Computed values

crystal  symmetry  functional  remark  result
AgMg2GaSe4 (silver magnesium gallium selenide)  #121  r2SCAN+rVV10  -  computed E_gap 1.99 eV
CaK2As2O7  #14  r2SCAN  -  number of electrons in occupied 2p states per O atom 5.1; oxygen 2p band centre (filled states only, valence band top at zero) -1.73 eV
La2CoIr3Ge4 (lanthanum cobalt iridium germanide)  #115  r2SCAN  -  ωp 2.76 eV; rms Fermi velocity ⟨v_F²⟩^(1/2) 3.22 ×10⁵ m/s; product of resistivity and mean free path 23.6 ×10⁻¹⁶ Ω m²; smallest principal plasma frequency 1.48 eV; largest principal plasma frequency 3.21 eV; ρλ product along the best axis 18.3 ×10⁻¹⁶ Ω m²
amorphous Si47Al25Zn16La12 oxide  -  r2SCAN+rVV10  a learned potential made the glass  k_min(300 K) in the Cahill-Pohl model 1.0 W/mK; Cahill-Pohl minimum thermal conductivity at high temperature 1.2 W/mK; speed of sound (longitudinal) 5.59 km/s; vT 3.07 km/s
TaOI2Br  C2/m  r2SCAN + spin-orbit coupling  -  SOC-induced valence-band spin splitting 0.00 meV; VB spin-splitting coefficient α 0.00 eV Å; spin splitting ΔCB 0.00 meV; spin-splitting parameter α of the conduction band 0.00 eV Å
EuZnGa2  Cmcm  MACE-MPA-0 (machine-learned potential)  -  B0 48 GPa
GaN(10-10) covered by Mo3Os  -  r2SCAN  -  interface energy 2.10 J m-2
cubic ZnSe(110) covered by tetragonal TiAlN2(001) [rock salt (100)]  -  r2SCAN+rVV10  -  d_min (film–substrate) 2.63 Å; interface dipole Δ -2.25 eV